MgNi3B2 (space group P6_422) by PBE => unit cell volume (18 atoms) 180.0 Å³
Re2Os2Pt (space group R-3m) by r²SCAN => unit cell volume (hexagonal axes) 217.5 Å³, number of formula units Z 3, volume per atom 14.50 Å³
Fe2IrSi (space group F-43m) by r²SCAN => unit cell volume (Z = 4) 194.9 Å³
AlWTiHf2N5 (space group Imm2) by r²SCAN => unit cell volume (20 atoms) 205.3 Å³
TiMnGe2 (space group Pbam) by r²SCAN => unit cell volume 710.9 Å³, number of formula units Z 12, volume per atom 14.81 Å³
Ga3SiCN3 (space group P3m1) by HSE06+D3 => unit cell volume (Z = 1) 86.48 Å³, volume per atom 10.81 Å³
Hf2SiAs3 (space group P-4m2) by r²SCAN => unit cell volume 108.5 Å³, number of atoms in the cell 6, volume per atom 18.09 Å³
Sr3HfTi2O9 (space group P4/mmm) by CHGNet 0.3.0 (machine-learned potential) => unit cell volume (15 atoms) 194.5 Å³
NiAs-type MnSe by PET-OMat-S (machine-learned potential) => unit cell volume 76.50 Å³, number of atoms in the cell 4
WZ GaAs by SevenNet-l3i5 (machine-learned potential) => unit cell volume 95.17 Å³, number of formula units Z 2, volume per atom 23.79 Å³
TiW2Co (space group Imm2) by r²SCAN => unit cell volume (Z = 2) 117.7 Å³
NbFeSn (space group F-43m) by r²SCAN => unit cell volume (12 atoms) 219.7 Å³